| compound | symmetry | method | result |
|---|---|---|---|
| Co1 In5 La1 | P4/mmm, no. 123 | r2SCAN | La 5d contribution to N(E_F) in states per eV per La atom 0.41; La 4f contribution to N(E_F) in states per eV per La atom 0.14; Co 3d contribution to N(E_F) in states per eV per Co atom 1.05; In 5s contribution to N(E_F) in states per eV per In atom 0.056; In 5p contribution to N(E_F) in states per eV per In atom 0.22 |
| Y6C2Se2S | C2/m | r2SCAN | Y 4d contribution to N(E_F) in states per eV per Y atom 0.47; C 2p contribution to N(E_F) in states per eV per C atom 0.076; Se 4p contribution to N(E_F) in states per eV per Se atom 0.053; S 3p contribution to N(E_F) in states per eV per S atom 0.036 |
| Al2 Co2 Mn2 Ni1 Rh1 | P-4m2, no. 115 | r2SCAN | Mn 3d contribution to N(E_F) in states per eV per Mn atom 0.35; Co 3d contribution to N(E_F) in states per eV per Co atom 0.30; Ni 3d contribution to N(E_F) in states per eV per Ni atom 0.13; Rh 4d contribution to N(E_F) in states per eV per Rh atom 0.33; Al 3p contribution to N(E_F) in states per eV per Al atom 0.17 |
| Pd1 Pt3 Se8 | R-3m, no. 166 | r2SCAN+rVV10 | Pd 4d contribution to N(E_F) in states per eV per Pd atom 0.050; Pt 5d contribution to N(E_F) in states per eV per Pt atom 0.005; Se 4p contribution to N(E_F) in states per eV per Se atom 0.083 |
| HfZr2Ni2Pd2As4 | Pm | r2SCAN | Hf 5d contribution to N(E_F) in states per eV per Hf atom 0.19; Zr 4d contribution to N(E_F) in states per eV per Zr atom 0.21; Ni 3d contribution to N(E_F) in states per eV per Ni atom 0.16; Pd 4d contribution to N(E_F) in states per eV per Pd atom 0.059; As 4s contribution to N(E_F) in states per eV per As atom 0.004; As 4p contribution to N(E_F) in states per eV per As atom 0.062 |
| C1 Ni1 Zr1 | P-62m, no. 189 | r2SCAN | Zr 4d contribution to N(E_F) in states per eV per Zr atom 0.17; Ni 3d contribution to N(E_F) in states per eV per Ni atom 0.29; C 2p contribution to N(E_F) in states per eV per C atom 0.10 |
| Fe1 Pt3 Rh1 | Cmcm, no. 63 | r2SCAN | Fe 3d contribution to N(E_F) in states per eV per Fe atom 0.36; Rh 4d contribution to N(E_F) in states per eV per Rh atom 0.94; Pt 5d contribution to N(E_F) in states per eV per Pt atom 0.57 |
| Cu2 Mn1 Te4 Tl2 | C2/m, no. 12 | r2SCAN+rVV10 | Tl 6s contribution to N(E_F) in states per eV per Tl atom 0.078; Tl 6p contribution to N(E_F) in states per eV per Tl atom 0.11; Cu 3d contribution to N(E_F) in states per eV per Cu atom 0.25; Mn 3d contribution to N(E_F) in states per eV per Mn atom 0.29; Te 5s contribution to N(E_F) in states per eV per Te atom 0.013; Te 5p contribution to N(E_F) in states per eV per Te atom 0.63 |
| double perovskite La2CuIrO6 | P-1 | r2SCAN+U | La 5d contribution to N(E_F) in states per eV per La atom 0.009; La 4f contribution to N(E_F) in states per eV per La atom 0.005; Cu 3d contribution to N(E_F) in states per eV per Cu atom 0.015; Ir 5d contribution to N(E_F) in states per eV per Ir atom 0.34; O 2p contribution to N(E_F) in states per eV per O atom 0.037 |
| Ca1 In2 Mg1 | Fm-3m, no. 225 | r2SCAN | Ca 3d contribution to N(E_F) in states per eV per Ca atom 0.20; In 5s contribution to N(E_F) in states per eV per In atom 0.091; In 5p contribution to N(E_F) in states per eV per In atom 0.31 |
| B6 Nb2 V1 | P6/mmm, no. 191 | r2SCAN | Nb 4d contribution to N(E_F) in states per eV per Nb atom 0.68; V 3d contribution to N(E_F) in states per eV per V atom 1.15; B 2p contribution to N(E_F) in states per eV per B atom 0.095 |
| Cr1 Hf3 Ni12 | P4/mmm, no. 123 | r2SCAN | Hf 5d contribution to N(E_F) in states per eV per Hf atom 0.13; Cr 3d contribution to N(E_F) in states per eV per Cr atom 2.87; Ni 3d contribution to N(E_F) in states per eV per Ni atom 0.34 |